Calculations on KScZr2O6 (Pmm2) with DFT-PBE yield a unit cell volume of 144.9 Å³, a number of atoms in the cell of 10 and a volume per atom of 14.49 Å³.